Calculated properties

Task: estimate the r2SCAN meta-GGA result for Nb6Ru5Cu [Immm].
Answer: reflectance (λ = 450 nm) 60 %, reflectance (λ = 550 nm) 59 %, reflectance (λ = 633 nm) 59 % and reflectance (λ = 650 nm) 59 %

Task: estimate the r2SCAN meta-GGA result for HfAg2 [I4/mmm].
Answer: reflectance (λ = 450 nm) 51 %, reflectance (λ = 550 nm) 53 %, reflectance (λ = 633 nm) 53 % and reflectance (λ = 650 nm) 53 %

Task: estimate the r2SCAN meta-GGA result for Pt4Sb3As [P-6m2].
Answer: reflectance (λ = 450 nm) 61 %, reflectance (λ = 550 nm) 66 %, reflectance (λ = 633 nm) 72 % and reflectance (λ = 650 nm) 73 %

Task: estimate the r2SCAN meta-GGA result for tetragonal Hf2TiAg [P4/mmm].
Answer: reflectance (λ = 450 nm) 56 %, reflectance (λ = 550 nm) 64 %, reflectance (λ = 633 nm) 67 % and reflectance (λ = 650 nm) 68 %

Q: What does r2SCAN meta-GGA give for tetragonal LiRh2Si2 [P4/mbm]?
A: The reflectance (λ = 450 nm) is 48 %, the reflectance (λ = 550 nm) is 45 %, the reflectance (λ = 633 nm) is 42 % and the reflectance (λ = 650 nm) is 43 %.

Q: What does r2SCAN meta-GGA give for tetragonal BaScSi [P4/nmm]?
A: The reflectance (λ = 450 nm) is 42 %, the reflectance (λ = 550 nm) is 44 %, the reflectance (λ = 633 nm) is 43 % and the reflectance (λ = 650 nm) is 41 %.

Task: estimate the r2SCAN meta-GGA result for rhombohedral Sc4PdCu2Ag [R-3m].
Answer: reflectance (λ = 450 nm) 28 %, reflectance (λ = 550 nm) 37 %, reflectance (λ = 633 nm) 52 % and reflectance (λ = 650 nm) 54 %

Q: What does r2SCAN meta-GGA give for orthorhombic Hf2Zn2Sn [Cmmm]?
A: The reflectance (λ = 450 nm) is 51 %, the reflectance (λ = 550 nm) is 52 %, the reflectance (λ = 633 nm) is 57 % and the reflectance (λ = 650 nm) is 57 %.

Q: What does r2SCAN meta-GGA give for orthorhombic HfPd4Zn3 [Pmma]?
A: The reflectance (λ = 450 nm) is 46 %, the reflectance (λ = 550 nm) is 44 %, the reflectance (λ = 633 nm) is 56 % and the reflectance (λ = 650 nm) is 57 %.

Q: What does r2SCAN meta-GGA give for tetragonal Au7ZnIn2Sb2 [I4/mmm]?
A: The reflectance (λ = 450 nm) is 69 %, the reflectance (λ = 550 nm) is 80 %, the reflectance (λ = 633 nm) is 81 % and the reflectance (λ = 650 nm) is 81 %.

Q: What does r2SCAN meta-GGA give for hexagonal ordered Hf0.5Zr0.5P [P6_3mc]?
A: The reflectance (λ = 450 nm) is 41 %, the reflectance (λ = 550 nm) is 52 %, the reflectance (λ = 633 nm) is 53 % and the reflectance (λ = 650 nm) is 54 %.

Q: What does r2SCAN meta-GGA give for Ba2Ni4CuSi4 [C2/m]?
A: The reflectance (λ = 450 nm) is 40 %, the reflectance (λ = 550 nm) is 46 %, the reflectance (λ = 633 nm) is 52 % and the reflectance (λ = 650 nm) is 53 %.